Q: What does HSE06 give for AuRbCsAs (#40)?
A: The calculated smallest direct gap is 1.60 eV, the calculated band gap with SOC is 1.53 eV and the calculated direct band gap with SOC is 1.53 eV.

Task: estimate the HSE06 result for NaMnIn2Cl5 (Cmc21).
Answer: calculated smallest direct gap 3.18 eV

Task: estimate the r2SCAN result for WNa₃O₃N (#31).
Answer: calculated smallest direct gap 3.99 eV and calculated band gap with SOC 3.80 eV

Task: estimate the HSE06 result for Te₁₇Se₁₂ (#1).
Answer: calculated smallest direct gap 1.03 eV, calculated band gap with SOC 0.88 eV and calculated direct band gap with SOC 0.92 eV